Calculated properties

* Ca₄SiGe₇ [#160]: r²SCAN unit cell volume (hexagonal axes) 853.9 Å³, number of formula units Z 3
* Al₃PSb₂ [#25]: GGA-PBEsol unit cell volume 311.3 Å³, number of formula units Z 2, volume per atom 25.94 Å³
* NaAgGaAlO₄ [#82]: r²SCAN unit cell volume 205.7 Å³, number of atoms in the cell 16, volume per atom 12.86 Å³
* YMo2N3 [P-62m]: r²SCAN unit cell volume 882.0 Å³, number of formula units Z 12
* Pb2Si3C3Sn2 [R3m]: LDA unit cell volume (hexagonal axes, Z = 3) 549.6 Å³
* AlW3 [P2/m]: GGA-PBE unit cell volume 63.40 Å³, number of formula units Z 1, volume per atom 15.85 Å³
* YCoGe₂ [#63]: r²SCAN unit cell volume 280.2 Å³, number of formula units Z 4
* Ti₄TaIr [#12]: r²SCAN unit cell volume 195.5 Å³, number of atoms in the cell 12
* CsRbSn₄Br₁₀ [#97]: r²SCAN unit cell volume 1114 Å³, number of formula units Z 2, volume per atom 34.81 Å³
* KRbMg₂Bi₂ [#99]: AM05 unit cell volume 207.7 Å³, number of formula units Z 1
* NbRuPd [#12]: r²SCAN unit cell volume 184.6 Å³, number of atoms in the cell 12
* Cs2KIrO6 [Fm-3m]: HSE06 unit cell volume 742.2 Å³, number of formula units Z 4
* BaSO4 [P21/m]: GGA-PBE unit cell volume 183.2 Å³, number of atoms in the cell 12, volume per atom 15.27 Å³
* C3BrN [P21/m]: rev-vdW-DF2 unit cell volume 186.0 Å³, number of atoms in the cell 10
* SrInGa₂Pb [#119]: r²SCAN unit cell volume 264.7 Å³, number of atoms in the cell 10
* RbCuSe [#187]: SevenNet-l3i5 (machine-learned potential) unit cell volume 81.47 Å³, number of formula units Z 1
* siderite (FeCO3) [R-3c]: GGA-PBE unit cell volume (hexagonal axes, Z = 6) 297.5 Å³
* BaMgO₂ [#152]: vdW-DF3-opt1 unit cell volume 202.6 Å³, number of atoms in the cell 12
* Ca2Rh3Si5 [C2/c]: r²SCAN unit cell volume 657.2 Å³, number of atoms in the cell 40
* magnesium monoxide [#186]: r²SCAN unit cell volume (Z = 4) 94.96 Å³
* Mg7ReO6(O2)5 [P1]: PBE0 unit cell volume 236.2 Å³, number of atoms in the cell 24, volume per atom 9.840 Å³
* Ti₃Nb₃C₄ [#164]: GGA-PBEsol unit cell volume 125.1 Å³, number of atoms in the cell 10
* beta-PbO2 [P42/mnm]: r²SCAN+U unit cell volume 84.60 Å³, number of formula units Z 2
* Hf₃SiO₈ [#71]: GGA-PBEsol unit cell volume 268.1 Å³, number of atoms in the cell 24, volume per atom 11.17 Å³
* Na2Hg2CTe [P-6m2]: vdW-DF-cx (remark: doubtful: it relaxed to a cell whose proportions differ from the given one's by over 8%) unit cell volume (6 atoms) 131.6 Å³
* ordered Ga₀.₂Al₀.₈N [#44]: r²SCAN unit cell volume (20 atoms) 212.1 Å³
* Na₂TaNbO₆ [#148]: LDA unit cell volume (hexagonal axes) 344.6 Å³, number of formula units Z 3
* FeB-type TiSi [Pnma]: PET-OMAD-S (machine-learned potential) unit cell volume 116.0 Å³, number of atoms in the cell 8, volume per atom 14.51 Å³
* Ni₃Sn [#59]: GGA-PBEsol unit cell volume 99.34 Å³, number of atoms in the cell 8
* MoRuN₂ [#194]: r²SCAN unit cell volume 79.57 Å³, number of formula units Z 2, volume per atom 9.947 Å³
* Hf₂Ta₂C₃N [#47]: MS-PBEl unit cell volume (8 atoms) 92.63 Å³
* beta-titanium: LDA (remark: doubtful) unit cell volume (2 atoms) 31.73 Å³, volume per atom 15.86 Å³